BaPt₄Al₄ (I4/m, No. 87) was studied in DFT (r2SCAN), where its enthalpy of formation equals -1.03 eV/atom.

Within PET-OMAD-S (machine-learned potential), LuRuZn4 (F-43m) is found to have a V/N of 14.7 Å^3/atom.

Within DFT (r2SCAN), the phosphorus–hydrogen complex (P_Si–Hᵢ) in zircon-type hafnium silicate (remark: some electrons of P_Si–H_i(-4) may be the host's own; the host may rearrange around P_Si–H_i(-6); some electrons of P_Si–H_i(-6) may be the host's own; P_Si–H_i(-6) may not be converged) is found to have a (4-/6-) CTL above the VBM of 5.97 eV.

Within DFT (r2SCAN), Pr(HCO₂)₃ (praseodymium formate) (R3m, No. 160) is found to have a square root of the c-axis mean-square displacement (MSD) of Pr at 298 K of 0.072 Å, an rms thermal displacement of Pr atoms normal to the c axis at 298 K of 0.078 Å, a square root of the c-axis mean-square displacement (MSD) of H at 298 K of 0.122 Å, an rms thermal displacement of H atoms normal to the c axis at 298 K of 0.245 Å, a square root of the c-axis mean-square displacement (MSD) of C at 298 K of 0.092 Å and an rms thermal displacement of C atoms normal to the c axis at 298 K of 0.119 Å.

Within DFT (r2SCAN), Cs₂Al₂As₂O₇ (Imm2, No. 44) is found to have a convex hull distance ΔE_hull of 0.0 meV/atom, a cohesive energy (E_coh) of 4.94 eV/atom and a volumetric mass density of 3.94 g/cm^3.

Within r²SCAN+rVV10 with HSE06 band edges, tetragonal CaWO₄(112) on top of cubic CeO₂(111) is found to have a VBM of CaWO₄ relative to CeO₂ of -0.109 eV and a CBM of CaWO₄ relative to CeO₂ of 1.99 eV.

Within PET-OMat-S (machine-learned potential), ZrNi₄Au (F-43m, No. 216) is found to have a lowest optical-branch frequency at the BZ center (negative for an imaginary mode) of 119.0 cm^-1.

the MgTiO₃(0001)/Ag(111) interface was studied in r²SCAN+rVV10 (remark: this method failed a lab check: a work of adhesion's change between two substrates), where its work of separation equals 0.720 J m⁻², its work of adhesion (limited to the metal's work of cohesion) equals 0.720 J m⁻² and its contact angle θ equals 115 °.

Within r²SCAN+U, TlFeIrO₆ (P312, No. 149) is found to have a hole effective mass in the ab plane of 3.2 m_0 and a hole effective mass along the c axis of 1.8 m_0.

Within DFT (r2SCAN), Mg₄Au₃Ge (P4/mmm, No. 123) is found to have a shortest Mg–Au bond length of 2.82 Å and a shortest Mg–Ge bond length of 2.94 Å.

La₆CoRh (R-3, No. 148) was studied in DFT (r2SCAN), where its electric field gradient Vzz at La equals -6.46 ×10²¹ V/m², its electric field gradient asymmetry η at the lanthanum nucleus equals 0.41, its La quadrupolar coupling magnitude equals 32.2 MHz, its max. NQR freq. (La) equals 6.77 MHz, its electric field gradient Vzz at Co equals -0.72 ×10²¹ V/m² and its electric field gradient asymmetry η at the cobalt nucleus equals 0.00.

Ba₆Sr₅Mg (Immm, No. 71) was studied in DFT (r2SCAN), where its saturation magnetisation μ_0M_s equals 0.007 T and its spin polarization at the Fermi level equals -2 %.

Within r²SCAN+rVV10, B₆Sb (R-3m, No. 166) is found to have a V/N of 10.3 Å^3/atom.

Within DFT (r2SCAN), Sr₄ZnIn₂ (R-3m, No. 166) is found to have a magnetic moment per atom of 0.20 μB per atom.

TaGe (Cmmm) was studied in DFT (r2SCAN), where its V/N equals 18.2 Å^3/atom.

Within DFT (r2SCAN), Ba2MgAg (Cmcm) is found to have a C11 of 40.8 GPa, a C12 of 16.1 GPa, a C13 of 12.5 GPa, a C22 of 34.1 GPa, a C23 of 15.0 GPa and a C33 of 22.0 GPa.